Compound  Symmetry  System  Method  Remark  Result
O$_5$PdSr$_2$Zn  Cmc2$_1$, No. 36  Pd-on-Zn antisite (Pd$_{Zn}$), in equilibrium with the host's decomposition products  r²SCAN with HSE06 band edges  -  formation energy in the +1 charge state with the Fermi level at the valence band maximum 0.34 eV; formation energy in the 0 charge state with the Fermi level at the valence band maximum 1.87 eV
ReTcB4  Pmma  -  the Boltzmann equation for a metal (on r²SCAN's electron-phonon coupling, with PBEsol's spin-orbit correction)  -  conduction-electron mean free path at 300 K calculated with r2SCAN plus any correction for spin-orbit interaction 17.2 nm; phonon-limited electrical resistivity at 300 K (r2SCAN, including any spin-orbit correction) 6.83 micro-ohm cm; line resistivity at 8 nm linewidth and 300 K (square cross-section, r2SCAN with any spin-orbit coupling correction) 6.4 micro-ohm cm; r2SCAN Drude scattering time τ of electrons at 300 K, including any SOC correction 22.8 fs; maximum-to-minimum directional resistivity ratio from r2SCAN with any spin-orbit coupling correction 5.30; minimum over directions of the phonon-limited resistivity ρ at 300 K (r2SCAN, with SOC correction if any) 3.22 micro-ohm cm
C$_7$H$_{14}$ClN$_{10}$O$_6$Pr  P$\bar{1}$, No. 2  -  r²SCAN+rVV10  -  N 2p orbital occupancy per atom 3.4; DOS-weighted average of E − E$_{VBM}$ over occupied N 2p states -4.76 eV; H 1s orbital occupancy per atom 0.5; DOS-weighted average of E − E$_{VBM}$ over occupied H 1s states -6.18 eV; Cl 3p orbital occupancy per atom 5.6; DOS-weighted average of E − E$_{VBM}$ over occupied Cl 3p states -1.49 eV
AlCu  C2/m, No. 12  -  r²SCAN  -  rms atomic displacement of copper per Cartesian direction at 298 K 0.089 Å; rms atomic displacement of aluminum per Cartesian direction at 298 K 0.079 Å
CuMnRbTe$_2$  Imm2, No. 44  neutral Te-on-Mn antisite (Te$_{Mn}$), 30 atoms/cell  HSE  -  theoretical maximum gap around the Fermi energy 0.942 eV; theoretical energy of the lowest unoccupied state relative to the highest occupied state 0.942 eV; total magnetization of the cell 5 Bohr magnetons; largest local spin magnetic moment μ$_{spin}$ 4.351 Bohr magnetons
LiN$_5$Sc$_2$Ti$_2$  P4$_1$, No. 76  -  r²SCAN  -  bulk modulus 193 GPa
KHg2InSe4  I222  -  r²SCAN+rVV10  -  m$_h$* along c 1.5 m_0; effective mass of holes in the a direction 1.8 m_0; hole effective mass along [010] 1.9 m_0
CaO$_6$Ra$_2$W  Fm$\bar{3}$m, No. 225  -  r²SCAN  -  splitting of the top two valence bands 0.00 eV
cubic LiGa(111)/cubic NiSi$_2$(111)  -  -  r²SCAN+rVV10  -  W$_{sep}$ 1.47 J m-2; shortest film–substrate distance 2.52 Å; work function difference (LiGa minus NiSi$_2$) -1.45 eV
BPd$_6$  C2/c, No. 15  interstitial N atom (N$_{i}$)  r²SCAN  -  binding energy for single-N insertion -1.65 eV; effective volume of one added nitrogen atom 11.3 Å^3; M$_{tot}$(host cell + one N atom) − M$_{tot}$(host cell) 0.00 Bohr magnetons
orthorhombic Bi2Se3  Pnma  Bi on Se's site, site 4c at 0.22 0.25 0.3, in the growth that favours it most  r²SCAN+rVV10 with HSE06 band edges  further charges may be stable  formation energy ΔE$_f$ with the Fermi level at the center of the bandgap 0.83 eV
Mg4TeSe2S  P-4m2  Mg vacancy, site 2g at 0 0.5 0.15  r²SCAN+rVV10 with HSE06 band edges  -  number of unpaired spins in charge state -1 1; number of unpaired spins in charge state -2 0.00
CsBiSiO4  P21/m  -  r²SCAN  -  theoretical energy band gap 4.07 eV
CdO$_8$P$_2$Pd$_2$  Fddd, No. 70  -  r²SCAN  -  E_above_hull 0.0 meV per atom; cohesive energy E$_c$ 4.68 eV/atom; volumetric mass density 5.47 g/cm³
V3Rh  Immm  -  r²SCAN  -  orbital-resolved DOS at E$_F$ for V 3d (eV⁻¹ per V atom) 0.81; orbital-resolved DOS at E$_F$ for Rh 4d (eV⁻¹ per Rh atom) 0.53
Cd4SnS5  Imm2  -  GGA-PBEsol  -  lowest ω$_{opt}$(Γ) (< 0 if imaginary) 13.58 cm^-1; orientationally averaged electronic relative permittivity ε$_r$,∞ 6.924; n$_∞$ (orientational average) 2.631
CoGe$_2$Mn$_2$  P$\bar{6}$m2, No. 187  -  r²SCAN  not an altermagnet  maximum spin polarization of the current over all directions 0.00 %; largest altermagnetic splitting between spin-up and spin-down bands 0.00 eV; mean altermagnetic band splitting 0.000 eV
AsNa  P2$_1$/c, No. 14  -  r²SCAN  -  mean net atomic charge of Na from Bader analysis 0.83 e; mean net atomic charge of As from Bader analysis -0.83 e
AlCdGaSe$_4$  I$\bar{4}$, No. 82  -  r²SCAN+rVV10  -  in-plane (ab) electron effective mass 0.17 m_0; electron mass parallel to the c-axis 0.29 m_0
As$_2$Sb$_4$Te$_3$  C2/m, No. 12  -  r²SCAN+rVV10  -  formation enthalpy -0.01 eV/atom
NaY2ScAl2Hf2O12  I-42d  -  r²SCAN  -  net magnetic moment μ 0.00 μB/atom
CuEu$_2$KS$_6$  Fddd, No. 70  -  r²SCAN  -  rigidity modulus 14.3 GPa; elastic modulus 36.1 GPa; Poisson ratio 0.27; volumetric mass density 4.12 g/cm³; bulk modulus 25.3 GPa; universal elastic anisotropy index 1.5
CsCl-type HoZn  -  -  r²SCAN  -  L* 76; a* value 0.00; CIELAB b* 2; CIELAB chroma C* 2
D03 CoFe$_3$  Fm$\bar{3}$m, No. 225  -  r²SCAN  -  volume scaling exponent of the magnetic moment 0.45; bulk modulus 199 GPa